First-principles data

PtAs [P-3m1] by r2SCAN => total spin moment 0.00 μB per formula unit
FeLiSi [P21/m] by r2SCAN => magnetic moment 0.00 μB/formula unit
RhNbGe [P-62m] by r2SCAN+rVV10 => magnetic moment 0.00 μB per formula unit
Sn2MgPbLi2O8 [P43212] by r2SCAN => magnetic moment per formula unit 0.00 μB